{"formula": "BaNiSn2", "sg": "R-3m", "xc": "DFT-PBEsol", "directionally averaged resistivity–mean free path product [10⁻¹⁶ Ω m²]": 18.99, "basal-plane ρλ [10⁻¹⁶ Ω m²]": 15.57, "ρ × λ parallel to the c axis [10⁻¹⁶ Ω m²]": 33.85, "Poisson's ratio (Hill)": 0.270, "aggregate compressional wave velocity VP [km/s]": 3.799, "polycrystalline transverse sound velocity [km/s]": 2.133}